{"compound": "Hf2Ti4NiSb", "space_group": "Pm", "system": "-1.6% biaxial strain in the (100) plane", "method": "HSE06", "density of states within about 0.2 eV of the Fermi energy [states/eV per atom]": 0.613, "total energy per atom referenced to zero strain [meV per atom]": 6.954, "average in-plane normal stress (+ tensile, − compressive) [GPa]": -4.144}
{"compound": "Cr2CoB2", "space_group": "P4/mbm", "method": "r²SCAN", "smallest boron–boron separation d_min [Å]": 1.79, "dNN(Co–B) [Å]": 2.20, "dNN(Cr–B) [Å]": 2.20}
{"compound": "Li2BaSiSTeSe2", "space_group": "Cm", "method": "HSE06", "ΔHf [eV per atom]": -1.3}
{"compound": "Cu2WO4", "space_group": "P-1", "system": "O vacancy, Wyckoff site 2i, x = 0.49, y = 0.45, z = 0.66", "method": "DD-RSH-CAM", "remark": "further charges may be stable", "(+2/+1) level relative to the valence band maximum [eV]": 0.17, "(+2/+1) level's depth below the conduction band minimum [eV]": 3.07, "(+1/0) level relative to the valence band maximum [eV]": 1.82, "(+1/0) level's depth below the conduction band minimum [eV]": 1.42}
{"compound": "Cu3Rh2Pt", "space_group": "P3m1", "system": "with the lattice vectors of Ru3Rh2Pt", "method": "r²SCAN", "⟨ρλ⟩ (orientational average) [10⁻¹⁶ Ω m²]": 8.273, "(ρλ)_ab [10⁻¹⁶ Ω m²]": 7.065, "product of resistivity and electron mean free path along the c direction [10⁻¹⁶ Ω m²]": 12.57}
{"compound": "Ba7Fe6S14", "space_group": "C2/c", "method": "r²SCAN+rVV10", "average electron effective mass [m_0]": 25.00}
{"compound": "NH4H2PO3", "space_group": "P21/c", "method": "r²SCAN+rVV10 shifted to the HSE06 gap", "E_onset (direct absorption, α = 1/μm) [eV]": 8.44, "calculated absorption onset relative to the band gap [eV]": 0.08, "E_onset (direct absorption, α = 10/μm) [eV]": 8.73, "589 nm absorption coefficient due to k-conserving transitions [per μm]": 0.00, "ideal solar cell efficiency η (thickness L = 0.5 μm, direct absorption) [%]": 0.0}
{"compound": "LiAc2PuS5", "space_group": "Cmc21", "method": "r²SCAN", "formation energy relative to the convex hull [meV per atom]": 15, "cohesive energy Ec [eV per atom]": 5.21, "D_calc [g cm⁻³]": 6.54, "ΔEf with SOC [eV per atom]": -2.243}
{"compound": "CuFeSe2", "space_group": "P-42m", "method": "optB88-vdW", "ΔHf [eV per atom]": -0.3}
{"compound": "Sb2AsP", "space_group": "Pm", "method": "r²SCAN+rVV10", "σ_abs/V for a small spherical nanoparticle in water at λ = 400–700 nm [μm²/μm³]": 7.8, "σ_abs/V for a small spherical nanoparticle in water at λ = 700–1350 nm [μm²/μm³]": 2.5}
{"compound": "Ba7Hf(BO3)6", "space_group": "R-3", "method": "HSE06", "calculated lowest direct bandgap [eV]": 6.06, "calculated band gap in the presence of spin-orbit coupling [eV]": 6.00, "calculated spin-orbit-corrected direct band-gap energy [eV]": 6.06}
{"compound": "Rb2AgSnBr5", "space_group": "Cmc21", "system": "119Sn Mössbauer parameters", "method": "r²SCAN+rVV10", "Sn Mössbauer shift δ (w.r.t. CaSnO3 or SnO2) [mm/s]": 4.22, "quadrupole splitting (QS) at the Sn site [mm/s]": -0.23, "Vzz(Sn) [×10²¹ V/m²]": 2.44, "EFG asymmetry parameter η at the Sn site": 0.94}
{"compound": "PbSn2GeBr8", "space_group": "P2/m", "method": "r²SCAN+rVV10", "electron effective mass along [10−1] [m_0]": 0.19, "effective mass of electrons along the crystallographic b axis [m_0]": 0.93, "electron effective mass along [101] [m_0]": 1.3}
{"compound": "CsUCl5", "space_group": "C2/c", "method": "r²SCAN+U", "calculated lowest direct bandgap [eV]": 1.98, "calculated band gap in the presence of spin-orbit coupling [eV]": 1.83}
{"compound": "CsCl-type ScAg", "system": "inner-shell 2p3/2 electrons of Sc atoms", "method": "HSE06", "electron binding energy with the Fermi level taken as zero [eV]": 398.00}
{"compound": "LaIn6Sn", "space_group": "Cmmm", "method": "r²SCAN", "ρλ along the worst axis [×10⁻¹⁶ Ω m²]": 13.8}
{"compound": "In3SnBi4", "space_group": "C2/m", "method": "r²SCAN+rVV10", "Vzz(Sn) [×10²¹ V/m²]": -3.93, "EFG asymmetry parameter η at the Sn site": 0.41}
{"compound": "Lu2PtAg", "space_group": "P4/mmm", "method": "PBEsol", "stiffness matrix element C13 [GPa]": 87.24, "stiffness matrix element C33 [GPa]": 131.7, "stiffness matrix element C44 [GPa]": 47.09, "Drude plasma energy ħω_p averaged over directions [eV]": 6.049, "intraband plasma energy for polarisation parallel to the basal plane [eV]": 6.079, "c-axis Drude plasma frequency [eV]": 5.990}
{"compound": "Rb2CaCdP2", "space_group": "Ibam", "method": "r²SCAN+SOC", "spin splitting ΔEVB [meV]": 0.00, "coefficient α of the SOC-induced valence-band spin splitting [eV Å]": 0.00, "spin-orbit-induced spin splitting in the conduction band [meV]": 0.00, "spin-splitting coefficient α for conduction electrons [eV Å]": 0.00}
{"compound": "Fm-3m Co2FeSi(110) on Fddd Sc2Se3(001)", "method": "r²SCAN+rVV10 with HSE06 band edges", "remark": "this method failed a lab check: a barrier's change between two metals on one substrate", "n-type barrier height [eV]": 0.19, "p-type barrier height [eV]": 1.06}
{"compound": "Sr4AlNbO8", "space_group": "P21/c", "method": "r²SCAN", "compression modulus [GPa]": 98}
{"compound": "Ca3YAl8", "space_group": "P3m1", "method": "PET-OMat-S (machine-learned potential)", "frequency of the lowest Γ-point optical mode (negative values denote imaginary frequencies) [1/cm]": 115.2}
{"compound": "IrRh2In4 (10-11) surface", "space_group": "R-3m", "system": "thickness t = 11.5 Å", "method": "optB88-vdW", "density of states within about 0.2 eV of the Fermi energy [states/eV per atom]": 0.615}
{"compound": "NbRh", "space_group": "P4/mmm", "system": "+2.4% shear strain between [100] and [001]", "method": "CHGNet 0.3.0 (machine-learned potential)", "frequency of the lowest Γ-point optical mode (negative values denote imaginary frequencies) [1/cm]": 73.49}
{"compound": "Nb4BSe5", "space_group": "C2/m", "method": "r²SCAN", "real part of the dielectric function at 633 nm": 3.1, "imaginary permittivity ε″ at 633 nm": 18}
{"compound": "Pt2Cu4Al9", "space_group": "P-3m1", "method": "r²SCAN", "D_calc [g cm⁻³]": 6.489, "mean nearest-neighbour (NN) spacing [Å]": 2.462, "unit-cell edge length a [Å]": 4.181, "cell length c [Å]": 15.00, "⟨d⟩ from the Pt site to its 11 NNs [Å]": 2.642}
{"compound": "Cu2FeCrO4", "space_group": "P-3m1", "method": "r²SCAN+U and HSE06", "maximum polar-mode LO frequency ωLO [1/cm]": 750}
{"compound": "Cs3RbAu4", "space_group": "Pmmm", "method": "r²SCAN+SOC", "spin splitting ΔEVB [meV]": 0.00, "coefficient α of the SOC-induced valence-band spin splitting [eV Å]": 0.00, "spin-orbit-induced spin splitting in the conduction band [meV]": 0.00, "spin-splitting coefficient α for conduction electrons [eV Å]": 0.00}
{"compound": "MnRh3As4", "space_group": "Pm", "method": "r²SCAN", "dNN(Rh–As) [Å]": 2.43, "dNN(Mn–As) [Å]": 2.45}
{"compound": "HfZr2Ni3PdAs4", "space_group": "Pm", "method": "r²SCAN", "compression modulus [GPa]": 143}
{"compound": "SrPtGa2", "space_group": "Cmcm", "method": "r²SCAN", "magnitude of the Ga quadrupole coupling constant [MHz]": 30.9, "highest-frequency Ga NQR line [MHz]": 15.5}
{"compound": "NaOsBr5", "space_group": "C2/c", "method": "r²SCAN+rVV10", "conduction-band density-of-states effective mass [m_0]": 9.7, "effective density of states in the conduction band at 300 K [cm⁻³]": 7.6e+20, "energy separation to the next conduction band of the same spin [eV]": 0.00, "mh [m_0]": 2.7, "mdh* [m_0]": 3.7, "NV (300 K) [cm⁻³]": 1.8e+20}